First-principles data

When AlSiS3 (C2/m, no. 12) is calculated with PET-MAD-S 1.6+D3(BJ) (machine-learned potential) (remark: doubtful: it relaxed to a cell whose proportions differ from the given one's by over 8%), the Hill-averaged shear modulus GH is 22.80 GPa, the Hill-averaged Young's modulus is 56.04 GPa, the highest Gamma-point phonon wavenumber of the calculated cell is 584.1 cm^-1 and the νH is 0.229.

We ran r2SCAN meta-GGA on Mo4Nb2Ge3C3 (C2/c, no. 15) and found that its ΔHf is -0.3 eV atom⁻¹.

We ran r2SCAN+rVV10 with HSE06 band edges on P-6m2 NbN(10-11) on Fm-3m Li2Se(111), fit 4 (remark: this method failed a lab check: a barrier's change between two metals on one substrate) and found that its φBn is 0.281 eV and its φBp is 3.40 eV.

When MnVCaP2 (I-4m2, no. 119) is calculated with RPA@PBEsol (remark: doubtful: it includes the strain energy of another functional's geometry), the ΔHf is -0.8 eV atom⁻¹.

We ran r2SCAN meta-GGA on Ca4In3Ge (P4/mmm) and found that its CIELAB lightness L* is 83, its redness (a*) is 4, its CIE b* is 11 and its colour coordinate C* (CIELAB) is 12.

We ran r2SCAN meta-GGA on ZrAl2Sr3O9 (P-3m1, no. 164) and found that its position of the reflectivity dip is 650 nm and its dip reflectivity R_dip is 2 %.

When Nb3B2 (P4/mbm, no. 127) is calculated with r2SCAN meta-GGA, the energy below which phonons contribute half of the electrical resistivity at 77 K is 26 meV.

When n-type carriers in CdSb2 (I4_122, no. 98) is calculated with HSE06 + spin-orbit coupling, the thermoelectric power (TEP) at 300 K with doping of 1e+18 per cubic centimetre is -264 uV/K, the thermoelectric power (TEP) at 300 K with doping of 1e+19 per cubic centimetre is -107 uV/K and the thermoelectric power (TEP) at 300 K with doping of 1e+20 per cubic centimetre is -39 uV/K.